First-principles data

- Au3C6CoKN6 (P312): r²SCAN and HSE06 elastic constant (C11) 33.4 GPa, elastic constant (C12) 19.9 GPa, elastic constant (C13) 51.9 GPa, elastic constant (C33) 149 GPa, elastic constant (C44) 25.5 GPa, elastic constant (C15) -9.6 GPa